Calculated properties

| crystal | symmetry | case | method | adsorption energy of H by r2SCAN [eV] |
|---|---|---|---|---|
| Ta11Ru4 intermetallic | P4_2/mnm, #136 | (0 0 1) face | r²SCAN | -1.256 |